Simulation summary

1. hexagonal NaBeP [P6₃/mmc, no. 194]: DFT-HSE06 volume of the unit cell 102.4 Å³, number of formula units Z 2
2. InGa2P3 [I-4m2]: DFT-PBEsol volume of the unit cell (Z = 2) 261.3 Å³
3. BiVO4 [Cmmm]: PET-MAD-S 1.6 (machine-learned potential) volume of the unit cell 153.3 Å³, number of atoms in the cell 12
4. orthorhombic diindium trioxide (In₂O₃) [Pnma, no. 62]: revPBE volume of the unit cell 263.5 Å³, number of atoms in the cell 20
5. trigonal Zn₂SnGeW₂O₁₂ [P3̄, no. 147]: PET-MAD-S 1.6 (machine-learned potential) volume of the unit cell (18 atoms) 190.8 Å³, volume per atom 10.60 Å³
6. half-Heusler ZrRuSb: r²SCAN+rVV10 volume of the unit cell 249.5 Å³, number of formula units Z 4
7. trigonal Ti₃S₄Te₂ [P3̄m1, no. 164]: rev-vdW-DF2 volume of the unit cell (Z = 1) 192.8 Å³
8. tetragonal La₂SnTe [I4₁/amd, no. 141]: DFT-r2SCAN volume of the unit cell (16 atoms) 565.3 Å³
9. triclinic AgSeO₃ [P1̄, no. 2]: rVV10 volume of the unit cell (Z = 2) 165.6 Å³
10. Al5P3Sb2 [I-4m2]: PET-OMat-S (machine-learned potential) volume of the unit cell 485.0 Å³, number of formula units Z 2, volume per atom 24.25 Å³
11. tetragonal Cs₅I₄Br [P4/m, no. 83]: r²SCAN+rVV10 volume of the unit cell 450.8 Å³, number of formula units Z 1, volume per atom 45.08 Å³
12. orthorhombic Y₂Ir₂In [Immm, no. 71]: HISS volume of the unit cell (10 atoms) 212.3 Å³
13. orthorhombic TaVO₄ [Cmmm, no. 65]: DFT-PBE volume of the unit cell (Z = 2) 135.4 Å³
14. cubic gallium monosulfide (GaS) [F4̄3m, no. 216]: r²SCAN+D3(BJ)-ATM volume of the unit cell (Z = 4) 195.2 Å³
15. TaPd6Ag [P4/mmm]: DFT-r2SCAN volume of the unit cell 122.8 Å³, number of formula units Z 1
16. TaSeF3 [Cc]: r²SCAN+rVV10 volume of the unit cell 365.4 Å³, number of formula units Z 4
17. antifluorite dipotassium hexachloroplatinate: DFT-r2SCAN volume of the unit cell (36 atoms) 941.0 Å³
18. orthorhombic KSrNbMoO₆ [Fddd, no. 70]: DFT-r2SCAN volume of the unit cell 2030 Å³, number of atoms in the cell 160, volume per atom 12.69 Å³
19. tetragonal HfNb₂N₃ [I4/mmm, no. 139]: DFT-PBEsol volume of the unit cell 130.4 Å³, number of formula units Z 2
20. tetragonal Ba₄Ti₆CO₁₃ [I4/mmm, no. 139]: DFT-r2SCAN volume of the unit cell 616.8 Å³, number of atoms in the cell 48, volume per atom 12.85 Å³
21. tetragonal ZnGaAlS₄ [I4̄, no. 82]: MACE-MPA-0 (machine-learned potential) volume of the unit cell 302.8 Å³, number of formula units Z 2
22. orthorhombic TiMoSi₂ [Pbam, no. 55]: DFT-r2SCAN volume of the unit cell (Z = 12) 719.0 Å³, volume per atom 14.98 Å³
23. monoclinic Ba₂Cu₂STe₂ [C2/m, no. 12]: DFT-PBEsol volume of the unit cell (14 atoms) 370.0 Å³
24. hexagonal Th₂Mn₁₂P₇ [P6̄, no. 174]: DFT-r2SCAN volume of the unit cell 305.8 Å³, number of formula units Z 1